Simulation summary

Compound	Space group	Method	Result
Ge2 Ir1 Mg1	Cmcm	r²SCAN	second-order elastic constant C$_{44}$ 58.0 GPa; second-order elastic constant C$_{55}$ 92.2 GPa; second-order elastic constant C$_{66}$ 47.8 GPa
B1 Co1 Mn1	Pnma	r²SCAN	second-order elastic constant C$_{44}$ 191 GPa; second-order elastic constant C$_{55}$ 116 GPa; second-order elastic constant C$_{66}$ 191 GPa
Bi3 Se1 Te4 Y8	R$\bar{3}$m	r2SCAN+rVV10	second-order elastic constant C$_{11}$ 114 GPa; second-order elastic constant C$_{12}$ 34.7 GPa; second-order elastic constant C$_{13}$ 50.9 GPa; second-order elastic constant C$_{33}$ 93.5 GPa; second-order elastic constant C$_{44}$ 56.2 GPa; second-order elastic constant C$_{14}$ -23.6 GPa
Au1 Ba2 S3	Immm	r2SCAN+rVV10	second-order elastic constant C$_{44}$ 22.6 GPa; second-order elastic constant C$_{55}$ 14.5 GPa; second-order elastic constant C$_{66}$ 22.2 GPa
Bi6 O20 P4 Sr1	P$\bar{1}$	r²SCAN	second-order elastic constant C$_{44}$ 51.4 GPa; second-order elastic constant C$_{55}$ 41.7 GPa; second-order elastic constant C$_{66}$ 30.3 GPa; second-order elastic constant C$_{14}$ -1.0 GPa; second-order elastic constant C$_{15}$ -22.7 GPa; second-order elastic constant C$_{16}$ -5.6 GPa
Au2 La3 Sn2	C2/m	r²SCAN	second-order elastic constant C$_{11}$ 99.4 GPa; second-order elastic constant C$_{12}$ 52.9 GPa; second-order elastic constant C$_{13}$ 44.1 GPa; second-order elastic constant C$_{22}$ 96.4 GPa; second-order elastic constant C$_{23}$ 55.8 GPa; second-order elastic constant C$_{33}$ 103 GPa
Y3Ge5	P-62c	r²SCAN	second-order elastic constant C$_{11}$ 148 GPa; second-order elastic constant C$_{12}$ 41.9 GPa; second-order elastic constant C$_{13}$ 50.1 GPa; second-order elastic constant C$_{33}$ 157 GPa; second-order elastic constant C$_{44}$ 64.4 GPa
Ag2 O7 W2	P$\bar{1}$	r²SCAN	second-order elastic constant C$_{11}$ 166 GPa; second-order elastic constant C$_{12}$ 39.6 GPa; second-order elastic constant C$_{13}$ 62.6 GPa; second-order elastic constant C$_{22}$ 75.0 GPa; second-order elastic constant C$_{23}$ 60.4 GPa; second-order elastic constant C$_{33}$ 115 GPa